First-principles data

Hf2NiGa3 (Cm) / r2SCAN meta-GGA / unit cell volume (12 atoms): 193.4 Å³
ordered In0.25Al0.75 (Cmmm) / DFT (PBE) / unit cell volume (8 atoms): 154.8 Å³
BaPb2F6 (P-3m1) / r2SCAN meta-GGA / unit cell volume (Z = 1): 163.0 Å³
TiMo (R-3m) / DFT (PBEsol) / unit cell volume (hexagonal axes, 6 atoms): 94.26 Å³
LiNiBO3 (Cc) / PBE+U / unit cell volume (48 atoms): 460.8 Å³ / volume per atom: 9.600 Å³
Mg2Cu3Zn3 (Amm2) / DFT (PBEsol) / unit cell volume: 225.9 Å³ / number of atoms in the cell: 16
HoO(OH) (P6_3mc) / r2SCAN+rVV10 / unit cell volume (Z = 2): 83.12 Å³ / volume per atom: 10.39 Å³
InAlP2 (R3m) / AM05 / unit cell volume (hexagonal axes): 550.0 Å³ / number of formula units Z: 6
NbNi3 (Pmmn) / DFT (PBE) / unit cell volume (Z = 2): 99.20 Å³ / volume per atom: 12.40 Å³
Cs2NaPrF6 (Fm-3m) / r2SCAN meta-GGA / unit cell volume (Z = 4): 784.0 Å³
Li3TlCl6 (C2/m) / r2SCAN+rVV10 / unit cell volume (20 atoms): 419.0 Å³
MoWOsTe4 (P-1) / HSE06 hybrid DFT / unit cell volume (14 atoms): 358.6 Å³
TlSnSbBr6 (P312) / PET-OMAD-S (machine-learned potential) / unit cell volume: 330.4 Å³ / number of atoms in the cell: 9
MgSnAsP (I2_12_12_1) / r2SCAN+rVV10 / unit cell volume: 416.3 Å³ / number of formula units Z: 4
CaSe3 (Cmcm) / TM / unit cell volume: 414.7 Å³ / number of atoms in the cell: 16
YGa2 (I4_1/amd) / PET-OMat-S (machine-learned potential) / unit cell volume (Z = 4): 255.0 Å³
ZrNbN2 (R-3m) / DFT (PBE) / unit cell volume (hexagonal axes): 137.0 Å³ / number of formula units Z: 3
Lu3ZrP4 (Pm-3m) / r2SCAN meta-GGA / unit cell volume: 161.4 Å³ / number of atoms in the cell: 8
GaAlN2 (Cm) / PET-MAD-S 1.6 (machine-learned potential) / unit cell volume: 261.5 Å³ / number of formula units Z: 6
Sr3Ga2Al (P2_1/c) / r2SCAN meta-GGA / unit cell volume: 728.9 Å³ / number of formula units Z: 4
Ta2CrRu (P4/mmm) / DFT (PBEsol) / unit cell volume (Z = 1): 59.45 Å³ / volume per atom: 14.86 Å³
RbO (F-43m) / WC / unit cell volume: 238.8 Å³ / number of atoms in the cell: 8
AlOsO4 (P21/c) / r2SCAN meta-GGA / unit cell volume (Z = 4): 233.0 Å³
CaTlSbBr6 (P312) / DFT (PBEsol) / unit cell volume: 323.3 Å³ / number of atoms in the cell: 9
CaLaIrCu (P3m1) / DFT-LDA / unit cell volume: 91.74 Å³ / number of formula units Z: 1
ScRh2Pt2In3 (Cm) / PET-OMat-S (machine-learned potential) / unit cell volume: 278.3 Å³ / number of formula units Z: 2
CrSBr (Pmmn) / rev-vdW-DF2 / unit cell volume (6 atoms): 132.3 Å³
K2CdGeS4 (I-4) / DFT (PBEsol) / unit cell volume: 423.0 Å³ / number of atoms in the cell: 16
Ac2PH2I (P-3m1) / r2SCAN meta-GGA / unit cell volume: 144.8 Å³ / number of formula units Z: 1
CaIr2Al10 (Cmcm) / r2SCAN meta-GGA / unit cell volume (52 atoms): 842.4 Å³ / volume per atom: 16.20 Å³
Sr2CaNb4O8Te (P2_1/m) / r2SCAN meta-GGA / unit cell volume (Z = 2): 488.6 Å³
ZrRh (Cmcm) / r2SCAN meta-GGA / unit cell volume (Z = 4): 144.0 Å³